{"compound": "Cu2MgSnSe4", "space_group": "I-42m", "method": "HSE06", "computed band gap [eV]": 0.96}
{"compound": "CrNbTi", "space_group": "Imma, #74", "method": "r2SCAN", "average volume per atom [A^3/atom]": 16.4}